Simulation summary

Cu2Sn3SiN4 [P2_1]; r²SCAN+rVV10; cell volume V: 1450 Å³; number of formula units Z: 8
SnSiO4 [P21]; r2SCAN; cell volume V: 174.7 Å³; number of formula units Z: 2